DFT results

With r2SCAN, we obtain for alpha-tungstia (P4/ncc) a volume of the conventional unit cell (16 atoms) of 216.6 Å³.

Calculations on CsRbKSb (F-43m) with r2SCAN yield a volume of the conventional unit cell of 679.7 Å³, a number of formula units Z of 4 and a volume per atom of 42.48 Å³.

With MACE-MPA-0 (machine-learned potential), we obtain for LiMg2Hg (Fm-3m) a volume of the conventional unit cell of 311.1 Å³, a number of atoms in the cell of 16 and a volume per atom of 19.45 Å³.

Calculations on CuIn5Se4S4 (P-42m) with r2SCAN yield a volume of the conventional unit cell of 370.0 Å³ and a number of formula units Z of 1.

Calculations on ytterbium dirhodium disilicide (YbRh2Si2) (I4/mmm) with PBE yield a volume of the conventional unit cell (10 atoms) of 165.3 Å³ and a volume per atom of 16.53 Å³.

Calculations on CaMnPd6 (P4/mmm) with r2SCAN yield a volume of the conventional unit cell of 128.0 Å³ and a number of atoms in the cell of 8.

With r2SCAN, we obtain for YAgTe2 (P-42_1m) a volume of the conventional unit cell of 239.4 Å³ and a number of atoms in the cell of 8.

With PET-MAD-S 1.6 (machine-learned potential), we obtain for trigonal elemental selenium a volume of the conventional unit cell (3 atoms) of 93.87 Å³.

Calculations on Nb4NiAs (P4/mcc) with r2SCAN yield a volume of the conventional unit cell (12 atoms) of 195.7 Å³.

With HSE06, we obtain for low-temperature orthorhombic NaCN (Pmmn) a volume of the conventional unit cell (Z = 2) of 97.18 Å³.

With AM05, we obtain for BaMg6Al2 (P4/mmm) a volume of the conventional unit cell (Z = 1) of 222.8 Å³ and a volume per atom of 24.76 Å³.

Calculations on yttrium nickelate (YNiO3) (Pbcm) with r2SCAN yield a volume of the conventional unit cell (Z = 4) of 246.0 Å³.